DFT results

At the r2SCAN level, the neutral niobium vacancy in monoclinic gadolinium niobate (niobium-rich environment) (remark: ends as O on Nb's site beside a vacancy of O) shows a formation energy E$_f$ of 14.34 eV. According to r2SCAN+rVV10, a neutral germanium-on-selenium antisite defect (3-fold site) in Pd$_4$GeSe$_8$ (space group I$\bar{4}$m2, No. 119) (26-atom cell, μ$_i$ = μ$_i$(pure element)) (remark: doubtful: it includes the strain energy of another functional's geometry) has a formation energy E$_f$ of 0.07 eV. According to r2SCAN, the neutral silicon vacancy (site 2 of 5) in Sn$_3$Si$_5$C$_3$Ge$_5$ (space group Pm, No. 6) (32-atom cell, μ$_i$ = μ$_i$(pure element)) has a formation energy E$_f$ of 2.59 eV. At the r2SCAN level, a neutral indium-on-silver antisite defect (site 1 of 4) in Ag$_3$In$_2$GaSe$_6$ (space group C2, No. 5) (24-atom cell, μ$_i$ = μ$_i$(pure element)) shows a formation energy E$_f$ of 0.77 eV. According to PBEsol, a neutral oxygen interstitial in Ba$_2$HgPSb (space group P$\bar{1}$, No. 2) (30-atom cell, μ$_i$ = μ$_i$(pure element)) has a formation energy E$_f$ of -2.75 eV. According to PET-OMat-S+D3(BJ) (machine-learned potential), the neutral antimony self-interstitial in ordered InP$_{0.5}$Sb$_{0.5}$ (space group P3m1, No. 156) (36-atom cell, μ$_i$ = μ$_i$(pure element)) has a formation energy E$_f$ of 1.51 eV. At the PBEsol level, the neutral cesium self-interstitial in ordered CsMg$_{0.5}$Cd$_{0.5}$P (space group P$\bar{4}$m2, No. 115) (24-atom cell, μ$_i$ = μ$_i$(pure element)) shows a formation energy E$_f$ of 3.48 eV. According to r2SCAN, the neutral sulfur vacancy in olivine-type calcium thiosilicate (4c site (0.05, 0.25, 0.72), under S-rich conditions) has a formation energy E$_f$ of 3.44 eV.